Zr2SSe3 (C2) by PBE -> unit cell volume 823.6 Å³, number of formula units Z 4, volume per atom 34.32 Å³
Ti2CuSbP2 (Pmm2) by PBEsol -> unit cell volume (6 atoms) 93.80 Å³